Simulation summary

| crystal | space group | functional | result |
|---|---|---|---|
| Cd<sub>5</sub>ZnS<sub>4</sub>Se<sub>2</sub> | Pmm2, No. 25 | r2SCAN | unit cell volume 305.1 Å³; number of formula units Z 1 |
| Bi₂Al₂Ru₆Ti₆K | Amm2, no. 38 | r2SCAN | unit cell volume (Z = 2) 656.2 Å³ |